First-principles data

formula, space group, method, remark, result
24R-ZnS, -, DFT-PBE, -, "unit-cell volume (hexagonal axes, Z = 24) 964.9 Å³"
Sr2LuAgF8, No. 139, DFT-PBEsol, -, volume of the unit cell 355.0 Å³; number of atoms in the cell 24
HgZnSe2, No. 156, PBE+D3, -, unit cell volume 102.9 Å³; number of formula units Z 1
In2Ga5As7, No. 1, DFT-PBE, doubtful: it relaxed to a cell whose proportions differ from the given one's by over 8%, unit cell volume 354.9 Å³; number of formula units Z 1; volume per atom 25.35 Å³
Na2O, No. 166, DFT-r2SCAN, -, "volume of the conventional unit cell (hexagonal axes, 18 atoms) 294.3 Å³"
Ag3Hg, No. 221, DFT (LDA), -, volume of the conventional unit cell (Z = 1) 67.88 Å³
trirutile Ta2VO6, -, DFT-r2SCAN, -, conventional cell volume (18 atoms) 207.4 Å³
AgCu2SbS4, I-42m, DFT-HSE06, -, cell volume (Z = 2) 338.7 Å³; volume per atom 21.17 Å³
Ca2Pd5Ga4, No. 69, DFT-r2SCAN, -, conventional cell volume (44 atoms) 827.6 Å³
antiperovskite Sr3SnO, No. 221, r²SCAN+rVV10, -, volume of the unit cell 134.4 Å³; number of atoms in the cell 5
rock-salt SrO, Fm-3m, DFT-PBE, -, cell volume 140.2 Å³; number of atoms in the cell 8; volume per atom 17.53 Å³
CoMo, No. 221, DFT-PBEsol, -, cell volume 25.98 Å³; number of atoms in the cell 2
Na2MgGeO4, No. 7, DFT-PBE, -, unit cell volume (16 atoms) 222.7 Å³
orthorhombic LuGaO3, -, SevenNet-l3i5 (machine-learned potential), -, conventional cell volume 218.6 Å³; number of formula units Z 4; volume per atom 10.93 Å³
Ir3Au, No. 139, rMS-RPBEl, -, unit cell volume 117.2 Å³; number of atoms in the cell 8
AgRhO3, No. 167, DFT-r2SCAN, -, "cell volume (hexagonal axes, Z = 6) 334.5 Å³"
In2Se, Cmcm, DFT-r2SCAN, -, unit-cell volume (12 atoms) 322.0 Å³
spinel CuV2S4, -, r²SCAN+D3, -, volume of the unit cell 940.8 Å³; number of atoms in the cell 56
Zr2SSe3, No. 2, rev-vdW-DF2, -, volume of the unit cell 304.2 Å³; number of formula units Z 2
Na2LiWO3F3, No. 146, DFT-r2SCAN, -, "cell volume (hexagonal axes, Z = 3) 367.4 Å³"
In5N2As2Sb, R3m, DFT (LDA), -, conventional cell volume (hexagonal axes) 697.6 Å³; number of atoms in the cell 30; volume per atom 23.25 Å³
GaSnBi2, Fm-3m, HSE12s+SOC, -, cell volume 449.5 Å³; number of formula units Z 4
Mn4C2AsCl, No. 187, DFT-PBEsol, -, conventional cell volume (8 atoms) 89.99 Å³; volume per atom 11.25 Å³
TaW5Nb2, No. 139, DFT-PBEsol, -, conventional cell volume (16 atoms) 260.3 Å³